First-principles data

At the r2SCAN+rVV10 level, a (101)-oriented Ba2OTe surface (space group P4/nmm) (Te-terminated, with Ba beneath, from the bulk band edges) shows an E_vac − E_CBM of 2.8 eV. According to r2SCAN+rVV10, CsK2PuCl6 (space group R3) has a μ0M of 0.16 T. At the hybrid DFT (HSE06) level, Sc7Au2Se2 (space group Imm2) shows a calculated energy band gap of 0.0 eV. According to DFT (r2SCAN), Ba2CuO4 (space group I4/mmm) has an average self-force constant of Ba of 120 N/m, an average self-force constant of Cu of 269 N/m and an average self-force constant of O of 102 N/m. According to PBEsol + spin-orbit coupling, HfGe (space group Fm-3m) has an electron-phonon coupling strength of 0.19, a percentage of the electron-phonon coupling constant λ from the three lowest branches of 67 %, a Tc of 0.00 K, a Tc (anisotropic) of 0.00 K, a phonon-enhanced Sommerfeld coefficient of 1.0 mJ/(K² mol of formula units) and a N(EF) for both spins of 0.18 per eV per atom. According to r2SCAN with HSE06 band edges, substitutional Cl on the O site in α-MgSO4 (8g position, fractional coordinates 0.23, 0.46, 0.25, growth environment where the defect forms most readily) has a formation energy for EF in the middle of the band gap of 2.78 eV. At the optB88-vdW level, neutral Pd on the Mg site in Mg2PdBi (space group P4/mmm) (32-atom supercell) shows an electronic DOS in a window of about ±0.4 eV centered on the Fermi energy of 0.348 states/eV per atom. At the DFT (r2SCAN) level, NaCrVSe4 (space group Pm) shows a magnetic Curie temperature of 273 K, a mean-field ordering temperature of 439 K, a Weiss temperature θW of 347 K, a magnon bandwidth W of 276 meV, a spin stiffness D of 166 meV Å² and an exchange stiffness coefficient of 1.6 pJ/m. According to DFT (r2SCAN), In3GaO6 (space group Cmc21) has a density-of-states mass of conduction electrons of 0.20 mₑ, an effective density of states in the conduction band at 300 K of 2.2e+18 per cm³, a gap to the next-higher conduction band of 3.90 eV, an effective mass (holes) of 2.2 mₑ, a valence band DOS mass of 4.5 mₑ and a Nv at 300 K of 2.4e+20 per cm³. According to DFT (r2SCAN), Hf4TaN4 (space group I4/m) has a calculated energy band gap of 0.0 eV. At the r2SCAN + spin-orbit coupling level, CaZrSe3 (space group Pnma) shows a r²SCAN energy gap with spin-orbit interaction of 0.47 eV. According to r2SCAN+rVV10, C8H4CuN2O4 (space group Pnma) has an elastic modulus c11 of 75.2 GPa, an elastic modulus c12 of 14.0 GPa, an elastic modulus c13 of 26.0 GPa, an elastic modulus c22 of 129 GPa, an elastic modulus c23 of 3.0 GPa and an elastic modulus c33 of 41.1 GPa. At the hybrid DFT (HSE06) level, Mg5ZnTe6 (space group P-31m) shows a lowest ω_opt(Γ) (< 0 if imaginary) of 49.67 1/cm. At the DFT (r2SCAN) level, the (01-15) surface of La2MgMnO6 (space group R-3) shows a surface energy γ of 1.6 J/m^2. According to DFT (r2SCAN), CoGe2 (space group Pnnm) has a mean atoms-in-molecules (AIM) basin volume for Co of 12.5 Å³ and a mean atoms-in-molecules (AIM) basin volume for Ge of 16.9 Å³. At the DFT (r2SCAN) level, AgZn2WO6 (space group P1) shows an elastic modulus c44 of 36.1 GPa, an elastic modulus c55 of 62.6 GPa, an elastic modulus c66 of 48.8 GPa, an elastic modulus c14 of -9.6 GPa, an elastic modulus c15 of -56.7 GPa and an elastic modulus c16 of -12.3 GPa.